## ThVN₃ (C2/c)
r2SCAN meta-GGA results
total magnetic moment: 0.00 μB per formula unit

## ScMoGe (I4/mmm)
r2SCAN meta-GGA results
magnetic moment: 0.00 μB per formula unit

## cobalt chloride (P3̄m1)
vdW-DF-cx results
remark: other calculations of this phase find no net moment
magnetic moment: 3.0 μB per formula unit

## Cs₂LiFe₃F₁₂ (C2/m)
PBE+U results
remark: another spin order may be lower
total spin moment per formula unit: 5.00 μB

## TaCo2Al (Fm-3m)
BLYP results
remark: doubtful: the smearing may have much effect on the result
magnetic moment: 2.01 μB per formula unit

## ZrTiN₂ (P6₃/mmc)
HSE06 hybrid DFT results
magnetic moment: 0.00 μB per formula unit

## RuIrBe₂ (Fm3̄m)
DFT (PBE) results
total spin moment: 0.00 μB per formula unit

## C₄H₂₄Cl₂N₈NiO₈Se₄ (P1̄)
HSE06 hybrid DFT results
remark: another spin order may be lower
net magnetic moment per formula unit: 2.00 μB

## vanadium ditelluride (P3̄m1)
r2SCAN+D3(BJ) results
remark: other calculations of this phase find no net moment
net magnetic moment per formula unit: 1.32 μB

## Sr₂ZnMoO₆ (P2₁/c)
r2SCAN meta-GGA results
total spin moment: 0.00 μB per formula unit

## NaMn₄Co₃O₁₂ (Im3̄)
r2SCAN meta-GGA results
remark: another spin order may be lower
net magnetic moment: 20.0 μB/formula unit

## nickel(III) phosphate (I4₁md)
TM results
remark: another spin order may be lower
magnetic moment per formula unit: 1.00 μB

## Sr(IO3)2 (R-3)
HSE06+D3 results
magnetic moment: 0.00 μB/formula unit

## CsAgIn₂Te₄ (C2/c)
r2SCAN meta-GGA results
magnetic moment: 0.00 μB/formula unit

## PdNi₆Co₂In₃ (P3m1)
r2SCAN meta-GGA results
remark: another spin order may be lower
total magnetic moment per formula unit: 4.86 μB

## Mn₃SeS₂ (Imm2)
r2SCAN meta-GGA results
total spin moment: 0.00 μB/formula unit